With RPBE, we obtain for the (100) surface of ScCoAl (Amm2, orthorhombic) (remark: on the Sc side of (100), nearest to Sc) a RPBE activation energy for N₂ dissociation from the gas phase of 0.18 eV.